| formula | space group | system | theory | E_f [eV per atom] |
|---|---|---|---|---|
| NiZnP2O7 | C2/m | randomly substituted solid solution | r2SCAN+U | -2.18 |
| HgBe4STe4 | R3m | - | SOGGA | -0.27 |